When Zn4Se3S in P-43m is calculated with vdW-DF3-opt2, the cell volume (8 atoms) is 175.7 Å³ and the volume per atom is 21.96 Å³.

We ran rev-vdW-DF2 on SnPbC$_2$ in P3m1 and found that its cell volume is 291.1 Å³ and its number of formula units Z is 4.

When Sr$_2$LuBiO$_6$ in C2/m is calculated with MACE-MPA-0 (machine-learned potential), the cell volume is 299.4 Å³, the number of formula units Z is 2 and the volume per atom is 14.97 Å³.

We ran DFT-PBE on YSc$_2$In$_2$N$_5$ in Cm and found that its cell volume (20 atoms) is 256.1 Å³.

We ran DFT-r2SCAN on titanium dioxide(B) and found that its cell volume is 285.4 Å³ and its number of formula units Z is 8.

When Ba2LaTaO6 in R-3 is calculated with r2SCAN+rVV10, the cell volume (hexagonal axes, Z = 3) is 481.0 Å³ and the volume per atom is 16.03 Å³.

When ScHfSn in P4/nmm is calculated with PET-OMat-S (machine-learned potential), the cell volume (Z = 2) is 140.6 Å³.

We ran DFT-PBEsol on TaSi$_4$C$_5$ in P3m1 and found that its cell volume is 110.9 Å³ and its number of atoms in the cell is 10.

When HfMoCSi in R3m is calculated with revTPSS, the cell volume (hexagonal axes) is 168.5 Å³ and the number of atoms in the cell is 12.

We ran MACE-MPA-0 (machine-learned potential) on HfSiO4 in I41/amd and found that its cell volume (Z = 4) is 264.1 Å³.

When Ta5Al3B in P63/mcm is calculated with DFT-r2SCAN, the cell volume (Z = 2) is 280.6 Å³.

We ran PET-MAD-S 1.6 (machine-learned potential) on Sc$_2$PBr$_3$ in P4/mmm and found that its cell volume (Z = 1) is 153.5 Å³.

When Os3As2 in P-3m1 is calculated with r2SCAN+SOC, the cell volume (5 atoms) is 77.52 Å³.

When MnFe$_2$NiB$_2$ in Fmm2 is calculated with PET-OMat-S (machine-learned potential), the cell volume is 219.6 Å³ and the number of atoms in the cell is 24.

When LaUSe$_4$ in C2/m is calculated with r2SCAN+rVV10, the cell volume is 375.0 Å³ and the number of formula units Z is 2.

We ran SevenNet-0 (machine-learned potential) on K$_2$AuGaCl$_6$ in Fm$\bar{3}$m and found that its cell volume (40 atoms) is 1067 Å³.